First-principles data

crystal & symmetry & case & theory & remark & result \\
\hline
BiCuSCl₂ & Cmcm, orthorhombic & hole transport & r2SCAN+SOC & The undoped crystal's own electrons and holes change the coefficient by 10 μV/K or more up to 10¹⁹ per cm³ at 600 K and up to 10²⁰ at 900 K, and the second set's often at heavier doping and lower temperature too. Those values, of which some even have their sign reversed, hang on the gap, and on giving electrons and holes the same relaxation time. r2SCAN usually makes a gap too narrow. HSE06 gives these bands a gap of 1.26 eV & Seebeck coefficient at 600 K and a carrier concentration of 1e+18 cm⁻³ -135 μV/K; Seebeck coefficient at 600 K and a carrier concentration of 1e+19 cm⁻³ 299 μV/K; Seebeck coefficient at 600 K and a carrier concentration of 1e+20 cm⁻³ 355 μV/K; Seebeck coefficient at 600 K and a carrier concentration of 1e+21 cm⁻³ 167 μV/K \\
HfCoGe₂ & P4/nmm, tetragonal & - & PBEsol & - & calculated electronic band gap 0.00 eV \\
CrFe & Cmme & - & r2SCAN & - & shear modulus of elasticity 109 GPa; Young's modulus 281 GPa; Poisson ratio 0.28; mass density 7.85 g/cm3; bulk modulus 216 GPa; universal elastic anisotropy index 0.03 \\
brannerite-type zinc metavanadate & - & vacancy on the Zn sublattice (v(Zn)) & r2SCAN with HSE06 band edges & - & zero-phonon line (ZPL) for electron capture at q = +2 2.04 eV; relaxation energy for electron capture in charge state +2 0.76 eV; E_em (radiative e⁻ capture, initial charge +2) 1.28 eV; luminescence band width at 300 K for capture of an electron by the defect with charge +2 0.51 eV \\
YRuAsO & P4/nmm, tetragonal & - & r2SCAN & - & Drude plasma energy ħΩ_p 2.80 eV; square root of the mean-square Fermi velocity 4.58 ×10⁵ m/s; electrical resistivity times electron MFP 29.8 ×10⁻¹⁶ Ω m²; min. plasma freq. 0.40 eV; largest principal plasma frequency 3.41 eV; ρ_0λ along the best axis 20.0 ×10⁻¹⁶ Ω m² \\
amorphous Ga2Zn2O5 on monolayer MoS2 & - & - & r2SCAN with hybrid band edges & a learned potential made the glass; this method failed its lab check & electron tunneling barrier 0.514 eV; hole tunneling barrier 1.256 eV \\
Sr2Al2SiO7 & P21 & at 300 K & r2SCAN & - & frequency at which the normalised accumulated lattice thermal conductivity for 100 nm crystallites reaches 50% 69 cm-1; frequency at which the normalised accumulated lattice thermal conductivity for 100 nm crystallites reaches 90% 351 cm-1 \\
RbPtWO₆ & Imma, orthorhombic & - & r2SCAN & - & magnetic polarization J 0.040 T; electron spin polarisation at ε_F -58 % \\